Simulation summary

| formula | space group | method | result |
|---|---|---|---|
| Sc2Mo4In3C3 | C2/c, No. 15 | DFT (r2SCAN) | mean atoms-in-molecules (AIM) basin volume for Sc 10.4 Å³; mean atoms-in-molecules (AIM) basin volume for Mo 15.3 Å³; mean atoms-in-molecules (AIM) basin volume for In 23.4 Å³; mean atoms-in-molecules (AIM) basin volume for C 11.2 Å³ |
| Sc5Co4Al | P4/mmm | DFT (r2SCAN) | mean atoms-in-molecules (AIM) basin volume for Sc 11.1 Å³; mean atoms-in-molecules (AIM) basin volume for Co 20.9 Å³; mean atoms-in-molecules (AIM) basin volume for Al 24.7 Å³ |
| Cs2RbKBr4 | P2/m | r²SCAN+rVV10 | mean atoms-in-molecules (AIM) basin volume for Cs 40.4 Å³; mean atoms-in-molecules (AIM) basin volume for Rb 29.4 Å³; mean atoms-in-molecules (AIM) basin volume for K 23.2 Å³; mean atoms-in-molecules (AIM) basin volume for Br 48.6 Å³ |
| GaNbO4 | I41md | DFT (r2SCAN) | mean atoms-in-molecules (AIM) basin volume for Ga 7.0 Å³; mean atoms-in-molecules (AIM) basin volume for Nb 8.8 Å³; mean atoms-in-molecules (AIM) basin volume for O 12.3 Å³ |
| spinel Er2CdS4 | - | DFT (r2SCAN) | mean atoms-in-molecules (AIM) basin volume for Er 14.7 Å³; mean atoms-in-molecules (AIM) basin volume for Cd 21.2 Å³; mean atoms-in-molecules (AIM) basin volume for S 30.7 Å³ |
| Rb4Np3SbTe8 | R-3m | r²SCAN+rVV10 | mean atoms-in-molecules (AIM) basin volume for Rb 30.0 Å³; mean atoms-in-molecules (AIM) basin volume for Np 24.2 Å³; mean atoms-in-molecules (AIM) basin volume for Sb 26.1 Å³; mean atoms-in-molecules (AIM) basin volume for Te 49.5 Å³ |
| Sr2Mg5Ga3 | P-4m2, No. 115 | DFT (r2SCAN) | mean atoms-in-molecules (AIM) basin volume for Sr 21.8 Å³; mean atoms-in-molecules (AIM) basin volume for Mg 22.6 Å³; mean atoms-in-molecules (AIM) basin volume for Ga 32.5 Å³ |
| KCaBr3 | Cmcm, No. 63 | r²SCAN+rVV10 | mean atoms-in-molecules (AIM) basin volume for K 21.4 Å³; mean atoms-in-molecules (AIM) basin volume for Ca 13.7 Å³; mean atoms-in-molecules (AIM) basin volume for Br 40.6 Å³ |